Simulation summary

r2SCAN run on La₃Y₄In₄ [#71] finished: site moments (Y) = 0.18 μB
r2SCAN run on Ba₂RhPt₃In₄ [#115] finished: site moments (Rh) = 0.21 μB
r2SCAN+U run on K2LiUBr6 [Fm-3m] finished: site moments (U) = 2.77 μB
r2SCAN run on Ni₈Pt₆Al [#2] finished: site moments (Al) = -0.03 μB
r2SCAN+U+rVV10 run on Cs2RbVBr6 [Fm-3m] finished: site moments (V) = 1.83 μB
r2SCAN run on ScCo₃B [#221] finished: site moments (Sc) = -0.05 μB
r2SCAN run on CuGaCrSe4 [P4122] finished: site moments (Cu) = -0.13 μB, site moments (Ga) = 0.03 μB, site moments (Cr) = 2.83 μB
r2SCAN+rVV10 run on LiInNpCl₆ [#163] finished: site moments (Np) = 2.88 μB
r2SCAN+U run on LiNiFeF6 [P42nm] finished: site moments (Ni) = -1.74 μB, site moments (Fe) = 4.09 μB
r2SCAN run on Y₃CuS₂ [#71] finished: site moments (Cu) = 0.03 μB
r2SCAN run on Hf₆FeTe₂ [#189] finished: site moments (Fe) = 1.19 μB
r2SCAN+U run on Ni2V3W(PO4)6 [P1] finished: site moments (W) = -0.44 μB
r2SCAN+rVV10 run on PuTe₃ [#63] finished: site moments (Pu) = 4.93 μB
r2SCAN+U run on Mg₂FeNb₂O₈ [#15] finished: site moments (Fe) = 3.43 μB
r2SCAN+U run on NiRhBO₅ [#2] finished: site moments (Ni) = 1.58 μB
r2SCAN+U+rVV10 run on CsYNiCl₆ [#149] finished: site moments (Ni) = 1.69 μB, site moments (Cl) = 0.04 μB
r2SCAN run on TlEuW₂O₈ [#15] finished: site moments (Eu) = 5.95 μB
r2SCAN+rVV10 run on Rb₂PaPuSe₄ [#10] finished: site moments (Pa) = 1.24 μB, site moments (Pu) = 5.12 μB
r2SCAN run on NiRh₂Pt₉ [#123] finished: site moments (Ni) = 1.12 μB, site moments (Rh) = 1.04 μB
r2SCAN run on V₄Cr₃Rh [#123] finished: site moments (V) = -1.06 μB, site moments (Rh) = 0.20 μB
r2SCAN+U+rVV10 run on C₁₂H₁₆I₃KMnO₁₅ [#1] finished: site moments (Mn) = 4.28 μB
r2SCAN+rVV10 run on Ce₂BiN [#129] finished: site moments (Bi) = -0.04 μB, site moments (N) = -0.06 μB
r2SCAN+U run on Sr2CoNpO6 [P21/c] finished: site moments (Co) = 2.57 μB, site moments (Np) = 1.18 μB
r2SCAN run on Ti6PdGaN2 [Fm-3m] finished: site moments (Ti) = 0.18 μB, site moments (Pd) = 0.09 μB